compound  symmetry  functional  result
SrAg2SiTe4  I-42m  r2SCAN+rVV10  conventional cell volume 483.7 Å³; number of formula units Z 2
AuNi4Se8  F-43m  r2SCAN  conventional cell volume (52 atoms) 1046 Å³; volume per atom 20.11 Å³